Simulation summary

Calculations on Te4 V3 [#12] with HSE06 yield a calculated band gap of 0.00 eV.
Calculations on Cd1 Cl8 Na6 [#225] with r2SCAN yield a calculated band gap of 4.87 eV.
With HSE06, we obtain for Mn1 O6 Sc1 Sr2 [#225] a calculated band gap of 0.00 eV.
With HSE06, we obtain for Ag1 Cl8 K1 Pu2 [#10] a calculated band gap of 3.47 eV.
Calculations on Sn2 Sr1 Zn2 [#11] with r2SCAN yield a calculated band gap of 0.00 eV.
With HSE06, we obtain for Al4 Ga3 In1 N8 [#156] (+2.25% uniaxial strain along [0001], other dimensions held) a calculated band gap of 2.39 eV.
Calculations on Pd3 W1 [#194] (on the lattice of WRh3) with HSE06 yield a calculated band gap of 0.00 eV.
With r2SCAN, we obtain for O12 Os3 Pa1 Rb2 [#5] a calculated band gap of 0.00 eV.
Calculations on C₉H₁₃ClCuN₂O₃ [#4] with HSE06 yield a calculated band gap of 3.86 eV.
With HSE06, we obtain for L12 NbCo3 [Pm-3m] a calculated band gap of 0.00 eV.
Calculations on As1 Bi1 O1 Sr4 [#107] (on the lattice of Sr4PBiO) with r²SCAN+D3(BJ) yield a calculated band gap of 1.45 eV.
With HSE06, we obtain for H2 Se2 Te1 Th2 [#166] a calculated band gap of 3.04 eV.